r2SCAN predicts that Zr₂Co₃Ga [No. 194] has an optical reflectivity R at 450 nm of 62 %, an optical reflectivity R at 550 nm of 61 %, an optical reflectivity R at 633 nm of 57 % and an optical reflectivity R at 650 nm of 56 %.
r2SCAN gives SrPtGa₃ [No. 63] an optical reflectivity R at 450 nm of 51 %, an optical reflectivity R at 550 nm of 60 %, an optical reflectivity R at 633 nm of 63 % and an optical reflectivity R at 650 nm of 62 %.
r2SCAN gives DyMo₆Se₈ [No. 148] an optical reflectivity R at 450 nm of 43 %, an optical reflectivity R at 550 nm of 44 %, an optical reflectivity R at 633 nm of 44 % and an optical reflectivity R at 650 nm of 44 %.
r2SCAN predicts that Sr₂Ir₄Ge₃As [No. 115] has an optical reflectivity R at 450 nm of 43 %, an optical reflectivity R at 550 nm of 51 %, an optical reflectivity R at 633 nm of 58 % and an optical reflectivity R at 650 nm of 59 %.
r2SCAN gives NiPd₂Pt [No. 123] an optical reflectivity R at 450 nm of 66 %, an optical reflectivity R at 550 nm of 74 %, an optical reflectivity R at 633 nm of 74 % and an optical reflectivity R at 650 nm of 75 %.
r2SCAN gives ZrPt₆In [No. 123] an optical reflectivity R at 450 nm of 63 %, an optical reflectivity R at 550 nm of 57 %, an optical reflectivity R at 633 nm of 60 % and an optical reflectivity R at 650 nm of 60 %.
r2SCAN gives YTi₂Pt₉ [No. 123] an optical reflectivity R at 450 nm of 62 %, an optical reflectivity R at 550 nm of 62 %, an optical reflectivity R at 633 nm of 59 % and an optical reflectivity R at 650 nm of 59 %.
r2SCAN gives HfZrCo₂ [No. 123] an optical reflectivity R at 450 nm of 50 %, an optical reflectivity R at 550 nm of 44 %, an optical reflectivity R at 633 nm of 44 % and an optical reflectivity R at 650 nm of 44 %.
r2SCAN predicts that Pd₇InSn₂ [No. 139] has an optical reflectivity R at 450 nm of 56 %, an optical reflectivity R at 550 nm of 61 %, an optical reflectivity R at 633 nm of 64 % and an optical reflectivity R at 650 nm of 64 %.
r²SCAN+rVV10 predicts that K₃Ag₂Cl₆ [No. 139] has an optical reflectivity R at 450 nm of 3 %, an optical reflectivity R at 550 nm of 7 %, an optical reflectivity R at 633 nm of 5 % and an optical reflectivity R at 650 nm of 4 %.
r2SCAN predicts that YAu3In [Pmmn] has an optical reflectivity R at 450 nm of 53 %, an optical reflectivity R at 550 nm of 58 %, an optical reflectivity R at 633 nm of 65 % and an optical reflectivity R at 650 nm of 67 %.
r2SCAN predicts that Zr₃RhIrAuZn₃ [No. 174] has an optical reflectivity R at 450 nm of 53 %, an optical reflectivity R at 550 nm of 57 %, an optical reflectivity R at 633 nm of 55 % and an optical reflectivity R at 650 nm of 54 %.
r2SCAN gives YMn₂P₂ [No. 139] an optical reflectivity R at 450 nm of 46 %, an optical reflectivity R at 550 nm of 47 %, an optical reflectivity R at 633 nm of 48 % and an optical reflectivity R at 650 nm of 49 %.
r2SCAN gives Sr₂Y₂Sn₂O [No. 139] an optical reflectivity R at 450 nm of 44 %, an optical reflectivity R at 550 nm of 43 %, an optical reflectivity R at 633 nm of 35 % and an optical reflectivity R at 650 nm of 35 %.
r2SCAN gives Ca₄Rh₇Bi₆ [No. 229] an optical reflectivity R at 450 nm of 49 %, an optical reflectivity R at 550 nm of 52 %, an optical reflectivity R at 633 nm of 59 % and an optical reflectivity R at 650 nm of 59 %.
r2SCAN predicts that ErNiB4 [I4/mmm] has an optical reflectivity R at 450 nm of 43 %, an optical reflectivity R at 550 nm of 49 %, an optical reflectivity R at 633 nm of 51 % and an optical reflectivity R at 650 nm of 51 %.
r2SCAN gives SrCaAg₃ [No. 63] an optical reflectivity R at 450 nm of 65 %, an optical reflectivity R at 550 nm of 66 %, an optical reflectivity R at 633 nm of 68 % and an optical reflectivity R at 650 nm of 67 %.
r2SCAN predicts that La₂RhSi [No. 11] has an optical reflectivity R at 450 nm of 47 %, an optical reflectivity R at 550 nm of 47 %, an optical reflectivity R at 633 nm of 47 % and an optical reflectivity R at 650 nm of 48 %.
r2SCAN gives HoMoC₂ [No. 62] an optical reflectivity R at 450 nm of 47 %, an optical reflectivity R at 550 nm of 48 %, an optical reflectivity R at 633 nm of 50 % and an optical reflectivity R at 650 nm of 50 %.
r2SCAN gives MgAg₂Zn₂ [No. 127] an optical reflectivity R at 450 nm of 76 %, an optical reflectivity R at 550 nm of 74 %, an optical reflectivity R at 633 nm of 72 % and an optical reflectivity R at 650 nm of 71 %.
r2SCAN predicts that NbMnFeGa [No. 216] has an optical reflectivity R at 450 nm of 53 %, an optical reflectivity R at 550 nm of 51 %, an optical reflectivity R at 633 nm of 48 % and an optical reflectivity R at 650 nm of 48 %.
r2SCAN gives Ca2Rh5GeSi2 [P4/mbm] an optical reflectivity R at 450 nm of 45 %, an optical reflectivity R at 550 nm of 52 %, an optical reflectivity R at 633 nm of 54 % and an optical reflectivity R at 650 nm of 55 %.
r²SCAN+rVV10 predicts that Ba₂PdPtBi₄ [No. 38] has an optical reflectivity R at 450 nm of 41 %, an optical reflectivity R at 550 nm of 44 %, an optical reflectivity R at 633 nm of 50 % and an optical reflectivity R at 650 nm of 50 %.
r2SCAN gives Ag4Zn2Al [Cmmm] an optical reflectivity R at 450 nm of 64 %, an optical reflectivity R at 550 nm of 67 %, an optical reflectivity R at 633 nm of 66 % and an optical reflectivity R at 650 nm of 67 %.